Simulation summary

Q: What does r2SCAN shifted to the HSE06 gap+SOC give for KBiSn$_2$F$_8$ [P2/m]?
A: The direct absorption edge (α = 1 μm⁻¹) is 3.44 eV, the computed E$_{onset}$ − E$_g$ is 0.13 eV, the direct absorption edge (α = 10 μm⁻¹) is 4.40 eV, the α$_{dir}$(589 nm) is 0.00 per μm and the η$_{max}$ of an ideal 0.5 μm thick solar cell (direct transitions only) is 1.5 %.

Q: What does DFT-r2SCAN give for Ho$_2$O$_2$(CN$_2$) [P$\bar{3}$m1]?
A: The electric field gradient V$_{zz}$ at C is -4.24 ×10²¹ V/m², the EFG asymmetry parameter η at the C site is 0.00, the electric field gradient V$_{zz}$ at O is -0.70 ×10²¹ V/m², the EFG asymmetry parameter η at the O site is 0.00, the magnitude of the O quadrupole coupling constant is 0.434 MHz and the maximum oxygen nuclear quadrupole resonance (NQR) frequency is 0.130 MHz.

Task: estimate the r2SCAN+rVV10 result for Fr$_6$SnCl$_8$ [R$\bar{3}$].
Answer: in-plane (ab) hole effective mass 19 m_0 and hole mass parallel to the c-axis 41 m_0

Task: estimate the DFT-r2SCAN result for a neutral Ni vacancy in TiNiSb [F-43m] (Ni-rich).
Answer: unrelaxed formation energy E$_f$ 1.02 eV and ΔM$_{tot}$ 0.4 μ_B

Q: What does DFT-r2SCAN give for NaAgSe [Pnma]?
A: The energy offset between the first and second valence bands is 0.06 eV.

Task: estimate the HSE12s result for the (100) face of ordered Ga$_{0.7}$Al$_{0.3}$ [C2/m] (d$_{slab}$ = 22.2 Å) (remark: doubtful).
Answer: workfunction 4.15 eV

Q: What does DFT-PBEsol give for Bi$_4$Ta$_6$Nb$_{12}$O$_{13}$ [P4/mmm]?
A: The elastic shear modulus is 82 GPa and the modulus of elasticity is 211 GPa.

Task: estimate the EAM (force field) result for NiAl$_2$ [C2/m] (under biaxial strain of +1.5% in the (100) plane, other dimensions fixed).
Answer: strain-induced change in total energy 5.296 meV/atom and average of the two in-plane principal stresses (tension taken as positive) 4.040 GPa

Q: What does DFT-r2SCAN give for HoCr$_2$Al$_{20}$ [Fd$\bar{3}$m]?
A: The Ho 5d projected DOS at the Fermi level (states/eV per Ho atom) is 0.54, the Cr 3d projected DOS at the Fermi level (states/eV per Cr atom) is 0.95 and the Al 3p projected DOS at the Fermi level (states/eV per Al atom) is 0.22.

Task: estimate the DFT-r2SCAN result for MgIrB [P-6m2].
Answer: electric field gradient V$_{zz}$ at Mg -0.88 ×10²¹ V/m², EFG asymmetry parameter η at the Mg site 0.00, magnitude of the Mg quadrupole coupling constant 4.24 MHz, maximum magnesium nuclear quadrupole resonance (NQR) frequency 1.27 MHz, electric field gradient V$_{zz}$ at B 2.02 ×10²¹ V/m² and EFG asymmetry parameter η at the B site 0.00

Task: estimate the DFT-r2SCAN result for Cs2HgF6 [P63mc].
Answer: m$_e$* (∥ ab) 13 m_0

Task: estimate the DFT-r2SCAN result for VMoSi [P$\bar{6}$2m].
Answer: wavelength at the reflectance minimum 480 nm and reflectivity at the dip 50 %

Q: What does r2SCAN+rVV10 give for the NiS(10$\bar{1}$1)/Si$_2$N$_2$O(010) interface (remark: this method failed a lab check: work of separation)?
A: The work of separation (WoS) is 1.05 J/m².

Q: What does DFT-r2SCAN give for wollastonite-type CaGeO$_3$?
A: The ion-clamped dielectric constant is 2.95, the ionic dielectric constant ε$_{ion}$ is 4.72, the refr. index is 1.72, the n$_{max}$ − n$_{min}$ is 0.025, the sub-bandgap reflectance is 0.070 and the electronic polarisability is 6.81 Å³ per formula unit.

Task: estimate the MACE-MPA-0 (machine-learned potential) result for WPd$_2$Cu [Fmmm].
Answer: c$_{44}$ 116.3 GPa, maximum phonon frequency at Γ (simulation cell) 223.7 1/cm, ν (Hill average) 0.319, polycrystalline P-wave velocity 4.938 km s⁻¹, speed of sound (shear waves, polycrystal) 2.548 km s⁻¹ and Debye temperature from elastic wave velocities 349.7 K

Task: estimate the DFT-r2SCAN result for Sc2Pd2Ga [C2/c].
Answer: nearest-neighbour bond length d(Pd–Ga) 2.56 angstrom and nearest-neighbour bond length d(Sc–Pd) 2.76 angstrom